DFT results

According to r²SCAN+rVV10, Sr4Pt (space group Cmce) has a states at the Fermi level per eV per atom of its element (Sr 4d) of 0.55 and a states at the Fermi level per eV per atom of its element (Pt 5d) of 0.037.
At the r²SCAN level, the scandium cobalt telluride Sc₄CoTe (space group #11) shows a states at the Fermi level per eV per atom of its element (Sc 3d) of 0.61, a states at the Fermi level per eV per atom of its element (Co 3d) of 0.23, a states at the Fermi level per eV per atom of its element (Te 5s) of 0.010 and a states at the Fermi level per eV per atom of its element (Te 5p) of 0.041.
At the r²SCAN level, Cr3Si-type Mo₃Al shows a states at the Fermi level per eV per atom of its element (Mo 4d) of 0.50 and a states at the Fermi level per eV per atom of its element (Al 3p) of 0.15.
At the r²SCAN level, the La-Pd-Ag compound LaPdAg (space group #51) shows a states at the Fermi level per eV per atom of its element (La 5d) of 1.00, a states at the Fermi level per eV per atom of its element (La 4f) of 0.099, a states at the Fermi level per eV per atom of its element (Pd 4d) of 0.13 and a states at the Fermi level per eV per atom of its element (Ag 4d) of 0.039.
At the r²SCAN+rVV10 level, W₃MoTe₂Se₄S₂ (space group #156) shows a states at the Fermi level per eV per atom of its element (W 5d) of 0.023, a states at the Fermi level per eV per atom of its element (Mo 4d) of 0.19, a states at the Fermi level per eV per atom of its element (Te 5s) of 0.00, a states at the Fermi level per eV per atom of its element (Te 5p) of 0.21, a states at the Fermi level per eV per atom of its element (Se 4p) of 0.00 and a states at the Fermi level per eV per atom of its element (S 3p) of 0.011.
According to r²SCAN, the barium palladium boride Ba₂Pd₅B₄ (space group #12) has a states at the Fermi level per eV per atom of its element (Ba 5d) of 0.22, a states at the Fermi level per eV per atom of its element (Pd 4d) of 0.25 and a states at the Fermi level per eV per atom of its element (B 2p) of 0.32.
According to r²SCAN, Ti₅CSb₃ (space group #193) has a states at the Fermi level per eV per atom of its element (Ti 3d) of 1.32, a states at the Fermi level per eV per atom of its element (C 2p) of 0.17, a states at the Fermi level per eV per atom of its element (Sb 5s) of 0.017 and a states at the Fermi level per eV per atom of its element (Sb 5p) of 0.10.
According to r²SCAN, the manganese cobalt arsenide Mn₃CoAs₄ (space group #10) has a states at the Fermi level per eV per atom of its element (Mn 3d) of 0.31, a states at the Fermi level per eV per atom of its element (Co 3d) of 0.39, a states at the Fermi level per eV per atom of its element (As 4s) of 0.030 and a states at the Fermi level per eV per atom of its element (As 4p) of 0.29.